Q: What does r²SCAN give for skutterudite SrPt4Ge12?
A: The magnetic moment is 0.00 μB/formula unit.